{"formula": "Ge2 Ho1 Ni2", "sg": "I4/mmm", "xc": "PBEsol+SOC", "remark": "not the ground state", "magnetic moment [μB/formula unit]": 3.57}